DFT results

Formula	Symmetry	Method	Remark	Result
Ga2Ir2YLa	P-3m1	r2SCAN meta-GGA	-	bulk modulus 110 GPa
CoPd3Fe3	R3m	r2SCAN meta-GGA	-	calculated band gap 0.0 eV
BiPt2Sb	Pmmn	r2SCAN+rVV10	-	magnetic moment 0.0 μB/atom
Bi2SmLi3	P-3m1	r2SCAN+SOC	The undoped crystal's own electrons and holes change the coefficient by 10 μV/K or more up to 10²⁰ per cm³ at 300 K, up to 10²⁰ at 600 K and up to 10²⁰ at 900 K, and the second set's often at heavier doping and lower temperature too. Those values, of which some even have their sign reversed, hang on the overlap, and on giving electrons and holes the same relaxation time. r2SCAN can close a real gap. In the DFT code and without spin-orbit coupling, HSE06 gives these bands no gap	undoped conductivity over relaxation time (a, 300 K) 37 ×10¹⁸ per Ω m s; undoped conductivity over relaxation time (a, 600 K) 40 ×10¹⁸ per Ω m s; undoped conductivity over relaxation time (a, 900 K) 46 ×10¹⁸ per Ω m s; undoped conductivity over relaxation time (c, 300 K) 36 ×10¹⁸ per Ω m s; undoped conductivity over relaxation time (c, 600 K) 37 ×10¹⁸ per Ω m s; undoped conductivity over relaxation time (c, 900 K) 38 ×10¹⁸ per Ω m s